Calculated properties

Within r2SCANh, KLiO2 (space group Cmme, orthorhombic) is found to have a calculated direct band gap of 5.40 eV, a density ρ of 2.62 g/cm3 and an energy above the convex hull of competing phases of 50 meV atom⁻¹.